{"formula": "TaSbO₅", "sg": "I4mm, tetragonal", "xc": "PET-OMAD-S (machine-learned potential)", "conventional cell volume [Å³]": 258.5, "number of atoms in the cell": 14}
{"formula": "MnAgAu₂", "sg": "Fm-3m, cubic", "xc": "r2SCAN", "cell volume V [Å³]": 273.0, "number of atoms in the cell": 16}
{"formula": "BaZn₂SiSn", "sg": "I4mm, tetragonal", "xc": "SevenNet-0 (machine-learned potential)", "volume of the conventional unit cell (10 atoms) [Å³]": 238.6, "volume per atom [Å³]": 23.86}
{"formula": "RhPt4Ag3", "sg": "P3m1", "xc": "PBEsol", "cell volume [Å³]": 122.9, "number of formula units Z": 1, "volume per atom [Å³]": 15.37}
{"formula": "Bi₂Sb₂STe₅", "sg": "P2/m, monoclinic", "xc": "HSE06+D3", "unit cell volume [Å³]": 318.6, "number of formula units Z": 1}
{"formula": "W₅NbAl₂", "sg": "P-4m2, tetragonal", "xc": "r2SCAN", "cell volume [Å³]": 125.1, "number of atoms in the cell": 8}
{"formula": "anatase TiO2", "sg": "I41/amd", "xc": "CHGNet 0.3.0 (machine-learned potential)", "cell volume (12 atoms) [Å³]": 140.6}
{"formula": "K₄Sr₃Bi₃Se₁₀", "sg": "C2/m, monoclinic", "xc": "r2SCAN+rVV10", "unit cell volume [Å³]": 1214, "number of atoms in the cell": 40, "volume per atom [Å³]": 30.35}
{"formula": "Sc₃Ir", "sg": "Immm, orthorhombic", "xc": "r2SCAN", "cell volume [Å³]": 162.6, "number of atoms in the cell": 8}
{"formula": "HfNbN₂", "sg": "P-3m1, trigonal", "xc": "SevenNet-0 (machine-learned potential)", "cell volume V (8 atoms) [Å³]": 90.78}
{"formula": "Fe₃Pt₆MnNi₂", "sg": "C2/m, monoclinic", "xc": "MACE-MPA-0 (machine-learned potential)", "remark": "not the ground state", "cell volume V [Å³]": 336.0, "number of atoms in the cell": 24, "volume per atom [Å³]": 14.00}
{"formula": "PbSrNBr", "sg": "R3m, rhombohedral", "xc": "rev-vdW-DF2", "volume of the conventional unit cell (hexagonal axes, Z = 3) [Å³]": 290.0, "volume per atom [Å³]": 24.17}
{"formula": "Hf3SnCN", "sg": "P-3m1", "xc": "r2SCAN", "unit cell volume (Z = 2) [Å³]": 183.0, "volume per atom [Å³]": 15.25}
{"formula": "Ga₂Al₁₀As₇PSb₄", "sg": "Cm, monoclinic", "xc": "PBEsol", "unit cell volume [Å³]": 1186, "number of atoms in the cell": 48, "volume per atom [Å³]": 24.72}
{"formula": "Ir2PdPtO8", "sg": "Immm", "xc": "vdW-DF", "volume of the conventional unit cell (24 atoms) [Å³]": 276.2}
{"formula": "cesium titanium(IV) bromide", "sg": "Fm-3m, cubic", "xc": "r2SCAN+rVV10", "unit-cell volume [Å³]": 1199, "number of atoms in the cell": 36}
{"formula": "CaAgGa₃", "sg": "I-4m2, tetragonal", "xc": "PBEsol", "unit cell volume (Z = 2) [Å³]": 194.5}
{"formula": "VRh5", "sg": "Amm2", "xc": "HSE06", "conventional cell volume [Å³]": 159.6, "number of formula units Z": 2}
{"formula": "LiSbO₂", "sg": "R-3m, rhombohedral", "xc": "PBE", "unit cell volume (hexagonal axes, Z = 3) [Å³]": 154.7, "volume per atom [Å³]": 12.90}
{"formula": "Ge₃Si₅", "sg": "Amm2, orthorhombic", "xc": "PBEsol", "unit-cell volume [Å³]": 335.3, "number of atoms in the cell": 16, "volume per atom [Å³]": 20.96}
{"formula": "ScHf₂TaO₈", "sg": "I-4, tetragonal", "xc": "PBEsol", "unit cell volume [Å³]": 257.8, "number of atoms in the cell": 24}
{"formula": "LaPaN2Te", "sg": "I4mm", "xc": "PBE", "cell volume V [Å³]": 212.1, "number of atoms in the cell": 10, "volume per atom [Å³]": 21.21}
{"formula": "LiLaSi", "sg": "I4₁md, tetragonal", "xc": "r2SCAN", "volume of the unit cell (12 atoms) [Å³]": 280.7, "volume per atom [Å³]": 23.39}
{"formula": "ZrTiO₂S₂", "sg": "Cmmm, orthorhombic", "xc": "PBEsol", "unit cell volume [Å³]": 183.6, "number of formula units Z": 2}
{"formula": "Mo₃Ru₅", "sg": "Pmm2, orthorhombic", "xc": "r2SCAN", "conventional cell volume (8 atoms) [Å³]": 114.6}
{"formula": "Cs₂TlGaCl₆", "sg": "Fm-3m, cubic", "xc": "PBE", "cell volume [Å³]": 1332, "number of formula units Z": 4}
{"formula": "AgIn", "sg": "Pm-3m, cubic", "xc": "r2SCAN", "volume of the conventional unit cell [Å³]": 41.44, "number of formula units Z": 1}
{"formula": "Mg2PbGe3Sn2Se8", "sg": "C2/m", "xc": "PET-OMat-S (machine-learned potential)", "unit cell volume [Å³]": 788.6, "number of formula units Z": 2, "volume per atom [Å³]": 24.64}
{"formula": "monoclinic Na₂Co₂TeO₆", "xc": "r2SCAN+U", "unit-cell volume [Å³]": 264.0, "number of formula units Z": 2}
{"formula": "InSbSe₂", "sg": "R-3m, rhombohedral", "xc": "revPBE0", "conventional cell volume (hexagonal axes) [Å³]": 334.4, "number of atoms in the cell": 12}
{"formula": "lanthanum platinum borocarbide", "sg": "I4/mmm, tetragonal", "xc": "r2SCAN", "cell volume [Å³]": 162.1, "number of formula units Z": 2}
{"formula": "ThNi₂", "sg": "Fd-3m, cubic", "xc": "PBEsol", "unit cell volume [Å³]": 375.5, "number of formula units Z": 8}